First-principles data

1. CaCu2SnP2 (P-3m1, no. 164): r2SCAN total spin moment 0.00 μB/formula unit
2. Pt7Ge (Fm-3m, no. 225): PBEsol magnetic moment per formula unit 0.00 μB
3. WAl4 (Cm): BEEF-vdW net moment 0.00 μB/formula unit
4. Nb4O5 (I4/mmm): r2SCAN magnetic moment 0.00 μB/formula unit
5. Na3AlTe3 (P21/c, no. 14): r²SCAN+rVV10 net moment per formula unit 0.00 μB
6. BiZnO2I (Amm2): r²SCAN+rVV10 net moment per formula unit 0.00 μB
7. GeAs3Se6 (R3): rev-vdW-DF2 total spin moment 0.00 μB per formula unit
8. Nd2CoS (R-3m, no. 166): r2SCAN (remark: 4f moments left out) net magnetic moment 0.00 μB/formula unit
9. FeIr2Al3 (P4/mmm): PBEsol magnetic moment 0.09 μB per formula unit
10. PbMg2Cl6 (P-31m, no. 162): HSEsol total magnetic moment per formula unit 0.00 μB
11. Nb4CoBe (C2, no. 5): r2SCAN total spin moment per formula unit 0.00 μB
12. MgCoSb (F-43m, no. 216): r2SCAN magnetic moment per formula unit 0.00 μB
13. LiPrW2O8 (P-1, no. 2): HSE06 (remark: 4f moments left out) total magnetization 0.00 μB per formula unit
14. L12 Fe3Ni (Pm-3m): vdW-DF total magnetic moment 6.89 μB/formula unit
15. Lu2Ru2Sn (C2/c, no. 15): r2SCAN net moment 0.00 μB/formula unit
16. Ni5PdCu2 (I4/mmm, no. 139): MGGAC (remark: another spin order may be lower) net magnetic moment 3.88 μB per formula unit
17. LaTiO3 (P3m1, no. 156): rSCAN (remark: another spin order may be lower) net magnetic moment 1.0 μB per formula unit
18. NdIrGe3H (Cm, no. 8): r2SCAN (remark: 4f moments left out) total magnetic moment 0.00 μB per formula unit
19. BaMo2N4 (Pmn21): r2SCAN total magnetic moment 0.00 μB per formula unit
20. Na2UTaO6 (P4mm, no. 99): r²SCAN+U total magnetic moment 0.00 μB/formula unit
21. Fe2RuPd (Pmmm, no. 47): RPBE (remark: another spin order may be lower) net moment 4.77 μB/formula unit
22. Pd2Cu2Zn3Sn (Fmmm): PBEsol total spin moment per formula unit 0.00 μB
23. CuSnO2 (Imma, no. 74): HSEsol (remark: not the ground state) net moment 1.0 μB/formula unit
24. Li4VCO6 (C2): r2SCAN (remark: another spin order may be lower) total magnetic moment 1.00 μB/formula unit
25. YAgTa2Te6 (P21/m, no. 11): r²SCAN+rVV10 magnetic moment 0.00 μB per formula unit
26. double perovskite Sr2CrTaO6: r²SCAN+U net magnetic moment 0.00 μB per formula unit
27. MgOsO3 (R-3, no. 148): PBE (remark: another spin order may be lower) net magnetic moment 0.99 μB/formula unit
28. Mn2FeGa (P4/mmm, no. 123): MS2 (remark: other calculations of this phase find no net moment) total magnetic moment 6.09 μB/formula unit
29. TaOsSi (P-62m): r2SCAN total magnetic moment 0.00 μB per formula unit
30. HfSnS3 (Pnma, no. 62): r2SCAN total spin moment 0.00 μB per formula unit
31. Fr2CdNiF6 (P63/mmc, no. 194): r²SCAN+U (remark: the magnetic order is undecided) net magnetic moment per f.u. 0.00 μ_B
32. As2TeSe2 (R-3m): r²SCAN+rVV10 net magnetic moment 0.00 μB per formula unit